Simulation summary

We ran DFT (r2SCAN) on FeRhPd$_{2}$ (P4/mmm, No. 123) (two-up, one-down spin sequence) and found that its average DOS within approximately ±0.4 eV of the Fermi level is 0.961 states/eV per atom, its near-E$_{F}$ spin polarization is -2.48 % and its largest local spin magnetic moment μ$_{spin}$ is 3.499 Bohr magnetons.

When RbNiPS$_{4}$ (I4/mcm, No. 140) is calculated with r²SCAN+rVV10, the ΔE$_{f}$ is -0.72 eV per atom.

We ran optPBE-vdW on cubic Laves phase LaMg$_{2}$ (remark: without LO-TO splitting) and found that its ω$_{max}$(Γ) is 288 cm⁻¹.

When ZnLaSn (I4/mmm, No. 139) is calculated with hybrid DFT (HSE06), the calculated bandgap energy is 0.00 eV.